## BiPaO₄ (bismuth protactinium oxide) (No. 141)
the study of doping limits (r2SCAN, against HSE06's band edges) results
p-type doping limit above the VBM: 1.21 eV
E_CBM − E_pin for n-type doping: 1.16 eV

## ZnBeO₂ (zinc beryllium oxide) (No. 33)
the study of doping limits (r2SCAN, against HSE06's band edges) results
p-type doping limit above the VBM: 0.59 eV
E_CBM − E_pin for n-type doping: 0.09 eV

## Sn₅B₂O₁₃ (No. 3)
the study of doping limits (r2SCAN, against HSE06's band edges) results
p-type doping limit above the VBM: 1.40 eV

## KCuSc2Se4 (Cmcm)
the study of doping limits (r2SCAN, against HSE06's band edges) results
p-type doping limit above the VBM: -0.31 eV
E_CBM − E_pin for n-type doping: 0.60 eV